formula  space group  functional  remark  result
η-Ta2N3  Pnma  r²SCAN + SOC  The undoped crystal's own electrons and holes change the coefficient by 10 μV/K or more up to 10²¹ per cm³ at 300 K, up to 10²¹ at 600 K and up to 10²¹ at 900 K, and the second set's often at heavier doping and lower temperature too. Those values hang on the overlap, and on giving electrons and holes the same relaxation time. r2SCAN can close a real gap. HSE06 gives these bands no gap  undoped conductivity over relaxation time (300 K) 130 ×10¹⁸ per Ω m s; undoped conductivity over relaxation time (600 K) 130 ×10¹⁸ per Ω m s; undoped conductivity over relaxation time (900 K) 130 ×10¹⁸ per Ω m s
Ca₂Ba₂P₂O  I4/mmm, No. 139  HSE06 + SOC  -  undoped conductivity over relaxation time (600 K) 8.4e-05 ×10¹⁸ per Ω m s; undoped conductivity over relaxation time (900 K) 0.0056 ×10¹⁸ per Ω m s
AlBiBa₂O₆  Fm-3m, No. 225  r²SCAN + SOC  The undoped crystal's own electrons and holes change the coefficient by 10 μV/K or more up to 10¹⁸ per cm³ at 300 K, up to 10²⁰ at 600 K and up to 10²⁰ at 900 K, and the second set's often at heavier doping and lower temperature too. Those values, of which some even have their sign reversed, hang on the gap, and on giving electrons and holes the same relaxation time. r2SCAN usually makes a gap too narrow. HSE06 gives these bands a gap of 1.24 eV  undoped conductivity over relaxation time (300 K) 0.011 ×10¹⁸ per Ω m s; undoped conductivity over relaxation time (600 K) 0.53 ×10¹⁸ per Ω m s; undoped conductivity over relaxation time (900 K) 2.1 ×10¹⁸ per Ω m s
Cu2GeO3  Imm2  r²SCAN + SOC  The undoped crystal's own electrons and holes change the coefficient by 10 μV/K or more up to 10²⁰ per cm³ at 300 K, up to 10²¹ at 600 K and up to 10²¹ at 900 K, and the second set's often at heavier doping and lower temperature too. Those values, of which some even have their sign reversed, hang on the gap, and on giving electrons and holes the same relaxation time. r2SCAN can close a real gap. HSE06 gives these bands a gap of 1.30 eV  undoped conductivity over relaxation time (300 K) 1.5 ×10¹⁸ per Ω m s; undoped conductivity over relaxation time (600 K) 4.1 ×10¹⁸ per Ω m s; undoped conductivity over relaxation time (900 K) 7.6 ×10¹⁸ per Ω m s
Cu₂La₂O₂SeS  P4mm, No. 99  r²SCAN + SOC  -  undoped conductivity over relaxation time (a, 900 K) 0.00011 ×10¹⁸ per Ω m s; undoped conductivity over relaxation time (c, 900 K) 8.7e-06 ×10¹⁸ per Ω m s
PtSe₄  P2₁/c, No. 14  HSE06 + SOC  -  undoped conductivity over relaxation time (third, 300 K) 7.5 ×10¹⁸ per Ω m s; undoped conductivity over relaxation time (third, 600 K) 11 ×10¹⁸ per Ω m s; undoped conductivity over relaxation time (third, 900 K) 14 ×10¹⁸ per Ω m s
Cu₃PSe₂S₂  Pmn2₁, No. 31  HSE06 + SOC  -  undoped conductivity over relaxation time (900 K) 0.00064 ×10¹⁸ per Ω m s
ThAs₂ (thorium diarsenide)  Pnma, No. 62  HSE06 + SOC  -  undoped conductivity over relaxation time (300 K) 15 ×10¹⁸ per Ω m s; undoped conductivity over relaxation time (600 K) 18 ×10¹⁸ per Ω m s; undoped conductivity over relaxation time (900 K) 22 ×10¹⁸ per Ω m s